| crystal | space group | case | functional | remark | result |
|---|---|---|---|---|---|
| O<sub>3</sub>Ru<sub>2</sub> | Immm, no. 71 | - | DFT-r2SCAN | - | mean density of states in a window of roughly ±0.2 eV centred on E<sub>F</sub> 0.695 states/eV per atom; intraband plasma frequency ω<sub>p</sub> (isotropic average) 2.820 eV; (ρλ)_avg over directions 15.80 10⁻¹⁶ Ω m² |
| Al<sub>5</sub>IrRh<sub>4</sub> | P4/mmm, no. 123 | - | rev-vdW-DF2 | - | mean density of states in a window of roughly ±0.2 eV centred on E<sub>F</sub> 0.246 states/eV per atom |
| CrNi<sub>5</sub>Zn<sub>4</sub> | P4/mmm, no. 123 | (110) surface plane, 5.5 Å film | HSEsol | doubtful: the cells may be in different spin or electronic states, so their differences needn't come from the stated change | mean density of states in a window of roughly ±0.2 eV centred on E<sub>F</sub> 0.279 states/eV per atom |
| CaCu<sub>6</sub>Ga<sub>2</sub> | P4/mmm, no. 123 | on the lattice of CaCu6Si2 | DFT-r2SCAN | - | mean density of states in a window of roughly ±0.2 eV centred on E<sub>F</sub> 0.332 states/eV per atom |
| N<sub>2</sub>ScZr | R-3m, no. 166 | (11-20) surface plane, 9.6 Å film | DFT-HSE06 | doubtful | mean density of states in a window of roughly ±0.2 eV centred on E<sub>F</sub> 0.287 states/eV per atom |
| AuCu3-type In<sub>3</sub>Yb | - | (111) surface plane, 5.3 Å film | WC | doubtful | mean density of states in a window of roughly ±0.2 eV centred on E<sub>F</sub> 0.632 states/eV per atom |
| GaY | Cmcm, no. 63 | - | DFT-PBEsol | - | mean density of states in a window of roughly ±0.2 eV centred on E<sub>F</sub> 0.858 states/eV per atom; average electron speed at the Fermi level 2.977 10⁵ m/s; VRH shear modulus G 45.61 GPa; Young's modulus (Voigt–Reuss–Hill average) 113.3 GPa; ν<sub>H</sub> 0.242; polycrystalline longitudinal sound velocity 4.853 km s⁻¹ |
| AlC<sub>2</sub>Mo<sub>4</sub>Sn | P-6m2, no. 187 | - | DFT-PBEsol | - | mean density of states in a window of roughly ±0.2 eV centred on E<sub>F</sub> 0.677 states/eV per atom |
| AlSeZr | P4/nmm, no. 129 | - | optPBE-vdW | - | mean density of states in a window of roughly ±0.2 eV centred on E<sub>F</sub> 0.535 states/eV per atom |
| BiInS<sub>2</sub> | R-3m, no. 166 | +2.4% biaxial strain in the (0001) plane | HSEsol | - | mean density of states in a window of roughly ±0.2 eV centred on E<sub>F</sub> 0.129 states/eV per atom |
| Cr<sub>2</sub>Fe | P-3m1, no. 164 | - | DFT-r2SCAN | - | mean density of states in a window of roughly ±0.2 eV centred on E<sub>F</sub> 0.767 states/eV per atom; average electron speed at the Fermi level 3.538 10⁵ m/s; spin polarization around the Fermi energy 40.84 %; maximum local spin moment 2.474 Bohr magnetons; relative total energy (Fmmm phase taken as zero) 64.73 meV atom⁻¹ |
| Cu<sub>3</sub>Pt | Pm-3m, no. 221 | +3% uniaxial strain along [110], other dimensions held | BLYP | - | mean density of states in a window of roughly ±0.2 eV centred on E<sub>F</sub> 0.407 states/eV per atom; average electron speed at the Fermi level 6.392 10⁵ m/s; strain energy per atom 7.117 meV atom⁻¹; uniaxial stress (tension positive) 5.463 GPa |
| Pt2Pd3Cu | P4/mmm | (101) surface, 10.7 Å film | DFT-HSE06 | - | mean density of states in a window of roughly ±0.2 eV centred on E<sub>F</sub> 0.721 states/eV per atom |
| AuBa<sub>4</sub>Ga | P4/mmm, no. 123 | - | SG4 | doubtful | mean density of states in a window of roughly ±0.2 eV centred on E<sub>F</sub> 1.043 states/eV per atom |
| AlInPSb | Pmmm, no. 47 | on the lattice of InGaPSb | mBEEF | - | mean density of states in a window of roughly ±0.2 eV centred on E<sub>F</sub> 0.476 states/eV per atom |
| CuO<sub>3</sub>Sr<sub>2</sub> | Immm, no. 71 | +2% uniaxial strain along [001], other dimensions held | DFT-PBEsol | - | mean density of states in a window of roughly ±0.2 eV centred on E<sub>F</sub> 0.121 states/eV per atom; strain energy per atom 3.756 meV atom⁻¹; uniaxial stress (tension positive) 4.065 GPa |
| Sn2Si3C4Ge | R3m | at 6 GPa | DFT-r2SCAN | - | mean density of states in a window of roughly ±0.2 eV centred on E<sub>F</sub> 0.100 states/eV per atom |
| NiAs-type ScTe | P63/mmc | - | LAK | - | mean density of states in a window of roughly ±0.2 eV centred on E<sub>F</sub> 0.820 states/eV per atom |
| ordered Hf<sub>0.5</sub>Zr<sub>0.5</sub>Zn<sub>2</sub> | Immm, no. 71 | - | r2SCAN+SOC | - | mean density of states in a window of roughly ±0.2 eV centred on E<sub>F</sub> 0.594 states/eV per atom |
| VSn2Se4Te2 | C2/m | - | r2SCAN+rVV10 | not the ground state | mean density of states in a window of roughly ±0.2 eV centred on E<sub>F</sub> 0.586 states/eV per atom; spin polarization around the Fermi energy 35.77 %; maximum local spin moment 1.837 Bohr magnetons |
| Ag<sub>2</sub>BaGeSi | I4mm, no. 107 | - | DFT-HSE06 | - | mean density of states in a window of roughly ±0.2 eV centred on E<sub>F</sub> 0.310 states/eV per atom |
| BV<sub>2</sub> | I4/mcm, no. 140 | at 5 GPa | WC | - | mean density of states in a window of roughly ±0.2 eV centred on E<sub>F</sub> 0.612 states/eV per atom |
| Y3Ni4Zn2 | C2/m | - | DFT-HSE06 | - | mean density of states in a window of roughly ±0.2 eV centred on E<sub>F</sub> 0.431 states/eV per atom |
| AlCa<sub>3</sub>O | Pm-3m, no. 221 | +0.5% uniaxial strain along [110] | AM05 | - | mean density of states in a window of roughly ±0.2 eV centred on E<sub>F</sub> 0.702 states/eV per atom |
| As<sub>2</sub>Ta | P6<sub>2</sub>22, no. 180 | at 10 GPa | DFT-r2SCAN | - | mean density of states in a window of roughly ±0.2 eV centred on E<sub>F</sub> 0.466 states/eV per atom |
| Al<sub>3</sub>Cr | I4/mmm, no. 139 | - | optB88-vdW | not the ground state | mean density of states in a window of roughly ±0.2 eV centred on E<sub>F</sub> 0.484 states/eV per atom; spin polarization around the Fermi energy 17.07 %; maximum local spin moment 2.116 Bohr magnetons |
| TaAs | Pnma | - | DFT-PBEsol | - | mean density of states in a window of roughly ±0.2 eV centred on E<sub>F</sub> 0.347 states/eV per atom |
| AuMg<sub>3</sub>Zn<sub>2</sub> | Amm2, no. 38 | - | DFT (LDA) | - | mean density of states in a window of roughly ±0.2 eV centred on E<sub>F</sub> 0.228 states/eV per atom; VRH shear modulus G 46.56 GPa; Young's modulus (Voigt–Reuss–Hill average) 117.7 GPa; ν<sub>H</sub> 0.264; polycrystalline longitudinal sound velocity 4.613 km s⁻¹; isotropic aggregate V<sub>S</sub> 2.611 km s⁻¹ |
| Cu<sub>3</sub>Ni<sub>3</sub>Sn<sub>2</sub> | Pm, no. 6 | +2.4% biaxial strain in the (010) plane, other dimensions held | DFT-PBEsol | - | mean density of states in a window of roughly ±0.2 eV centred on E<sub>F</sub> 0.522 states/eV per atom; strain energy per atom 14.85 meV atom⁻¹; mean in-plane stress σ<sub>∥</sub> (positive = tensile) 7.281 GPa |
| MgNbNiRu | F-43m, no. 216 | - | DFT (LDA) | - | mean density of states in a window of roughly ±0.2 eV centred on E<sub>F</sub> 0.833 states/eV per atom; average electron speed at the Fermi level 3.173 10⁵ m/s |
| CuPtRhTa | F-43m, no. 216 | - | WC | - | mean density of states in a window of roughly ±0.2 eV centred on E<sub>F</sub> 0.753 states/eV per atom; average electron speed at the Fermi level 3.617 10⁵ m/s |
| Al<sub>2</sub>BLaOs<sub>2</sub> | P4/mmm, no. 123 | - | DFT-HSE06 | - | mean density of states in a window of roughly ±0.2 eV centred on E<sub>F</sub> 0.270 states/eV per atom |